First-principles data

At the r2SCAN+rVV10 level, BaCaZnBi2 [Cmc21] shows a vibrational entropy (50 K) of 45.5 J/(mol K), a vibrational entropy (100 K) of 106.5 J/(mol K), a vibrational entropy (200 K) of 184.0 J/(mol K), a vibrational entropy (298 K) of 232.5 J/(mol K), a vibrational entropy (600 K) of 318.5 J/(mol K) and a vibrational entropy (1000 K) of 382.0 J/(mol K). At the r²SCAN level, Zn4P6ON12 [I-43m] shows a vibrational entropy (50 K) of 12 J/(mol K), a vibrational entropy (100 K) of 58 J/(mol K), a vibrational entropy (200 K) of 179 J/(mol K), a vibrational entropy (298 K) of 294 J/(mol K), a vibrational entropy (600 K) of 584 J/(mol K) and a vibrational entropy (1000 K) of 846 J/(mol K). According to r²SCAN, γ-CuBr [F-43m] has a vibrational entropy (50 K) of 19.2 J/(mol K), a vibrational entropy (100 K) of 42.0 J/(mol K), a vibrational entropy (200 K) of 72.4 J/(mol K), a vibrational entropy (298 K) of 91.4 J/(mol K), a vibrational entropy (600 K) of 125.8 J/(mol K) and a vibrational entropy (1000 K) of 151.2 J/(mol K). When it is measured, the standard entropy is 96.2 J/(mol K) (298 K). According to r2SCAN+rVV10, Ba2SrCaSb2O [Immm] has a vibrational entropy (50 K) of 44.1 J/(mol K), a vibrational entropy (100 K) of 117.6 J/(mol K), a vibrational entropy (200 K) of 219.8 J/(mol K), a vibrational entropy (298 K) of 284.9 J/(mol K), a vibrational entropy (600 K) of 404.6 J/(mol K) and a vibrational entropy (1000 K) of 493.5 J/(mol K). At the r²SCAN level, Pb2Ge(SeO3)4 [P21/c] shows a vibrational entropy (50 K) of 53 J/(mol K), a vibrational entropy (100 K) of 146 J/(mol K), a vibrational entropy (200 K) of 312 J/(mol K), a vibrational entropy (298 K) of 443 J/(mol K), a vibrational entropy (600 K) of 726 J/(mol K) and a vibrational entropy (1000 K) of 956 J/(mol K). At the r²SCAN level, magnesium orthogermanate (Mg2GeO4) [Imma] shows a vibrational entropy (50 K) of 2.1 J/(mol K), a vibrational entropy (100 K) of 14.0 J/(mol K), a vibrational entropy (200 K) of 54.6 J/(mol K), a vibrational entropy (298 K) of 97.3 J/(mol K), a vibrational entropy (600 K) of 198.1 J/(mol K) and a vibrational entropy (1000 K) of 282.1 J/(mol K). According to r²SCAN, lithium peroxide (Li2O2) [Pnma] has a vibrational entropy (50 K) of 1.2 J/(mol K), a vibrational entropy (100 K) of 8.4 J/(mol K), a vibrational entropy (200 K) of 34.4 J/(mol K), a vibrational entropy (298 K) of 60.0 J/(mol K), a vibrational entropy (600 K) of 118.8 J/(mol K) and a vibrational entropy (1000 K) of 166.8 J/(mol K). As measured, Li2O2 (hexagonal, P63/mmc) has a standard entropy of 13.5 cal/(mol K). At the r2SCAN+rVV10 level, InSbS4 [P2/m] shows a vibrational entropy (50 K) of 19.8 J/(mol K), a vibrational entropy (100 K) of 57.0 J/(mol K), a vibrational entropy (200 K) of 127.2 J/(mol K), a vibrational entropy (298 K) of 179.4 J/(mol K), a vibrational entropy (600 K) of 278.4 J/(mol K) and a vibrational entropy (1000 K) of 354.0 J/(mol K).